Calculated properties

gallium orthovanadate in C2/m, constrained to the GaNbO4 lattice / r2SCAN meta-GGA / directionally averaged hole effective mass (harmonic mean) 2.414 m_e
BeSnP2 in I-42d, Si_P / r2SCAN, against HSE06's band edges / acceptor ionisation energy (E_A − E_V) 0.54 eV / depth of the defect's deepest level from the nearer band edge 0.54 eV
nitrate of potash in P4332 / r2SCAN+rVV10 / formation energy from the elements -1.01 eV per atom; vs experimental value: KNO3 (Pnma): formation enthalpy -494.63 kJ/mol (298.15 K)
InBi3Sb6 in R-3m, start: r²SCAN / G0W0 from r2SCAN / hot-electron lifetime at 2 eV (G0W0) 13.2 fs / G0W0 electron inelastic mean free path at 2 eV 14.5 nm / quasihole lifetime at 2 eV from one-shot GW 6.6 fs / inelastic scattering length of holes at 2 eV in the G0W0 approximation 5.4 nm / G0W0 electron inelastic mean free path at 5 eV 2.4 nm
PtSe2/antimonene heterobilayer / r2SCAN+rVV10 with HSE06 band edges (remark: this method failed a lab check: barrier for holes) / valence band discontinuity ΔE_v (positive if higher in antimonene) 0.855 eV
C3H4EuN4O3 in P21/c / r2SCAN+rVV10 / electron effective mass at 3° from the normal to the bc plane 0.66 m_e / m_e* at 3° from c 0.75 m_e / effective mass of electrons along the crystallographic b axis 1.1 m_e
Mg8RhSn2 in Immm / r2SCAN meta-GGA / ħω_p (intraband, unscreened) 3.99 eV / unscreened plasma energy (minimum over polarisation directions) 3.60 eV / energy of the lowest plasmon mode 12.35 eV / localised surface plasmon Q factor (−ε_1/ε_2) for 633 nm light 0.07 / opaque-surface solar absorptance α_sol 38 % / daylight transmission at 10 nm thickness 12 %
P-43m Cu3NbS4(110) on I-42d CuBSe2(101) / r2SCAN+rVV10 / smallest cross-interface atomic separation 2.20 Å